{"compound": "YAlO3", "space_group": "R-3c", "system": "at 300 K", "method": "r2SCAN meta-GGA", "phonon thermal conductivity along the a axis [W/m·K]": 3.7, "κL along b [W/m·K]": 3.7, "κL along c [W/m·K]": 4.6, "experiment": "YAlO3 (orthorhombic, Pnma): thermal conductivity 11 W/(m K) (single crystal, 300 K, undoped), thermal conductivity 11 W/(m K)"}